First-principles data

When WO3-doped HfO2 glass (18 mol% WO3) is calculated with r²SCAN with HSE06's shift (remark: a learned potential made the glass), the calculated Tauc gap is 4.278 eV and the refractive index n at λ = 633 nm is 2.054.

When Am3N2 (P-3m1) is calculated with r²SCAN+rVV10, the total magnetic moment per atom is 4.16 μ_B/atom.

We ran hybrid DFT (HSE06) on the rubidium silver mercury selenide RbAgHgSe2 (#119) (cell parameters taken from RbAgHgTe2) and found that its calculated lowest direct band-gap energy E_dir is 0.820 eV.

We ran DFT (r2SCAN) on intermetallic Ni2In3 (#164) (+1.5% strain along the [11-20] axis, no transverse cell relaxation) and found that its density of states within about 0.2 eV of the Fermi energy is 0.323 states/eV per atom, its total energy per atom referenced to zero strain is 2.050 meV/atom and its uniaxial stress (tension positive) is 2.462 GPa.

When AsSe4Tl3 (010) (#62) is calculated with DFT (r2SCAN), the surface IP is 5.06 eV.

When intermetallic La2Ir4Ga3Sn (#115) is calculated with DFT (r2SCAN), the mean atomic volume is 19.7 Å^3/atom.

When GeNiO6Te (#163) is calculated with r²SCAN+U, the shortest Ge–O bond length is 1.89 Å, the shortest Te–O bond length is 1.93 Å and the shortest Ni–O bond length is 2.13 Å.

We ran DFT (r2SCAN) on intermetallic LaMgRhIn3 (#51) and found that its ε2^inter(3 eV) is 13 and its ε2^inter(5 eV) is 6.4.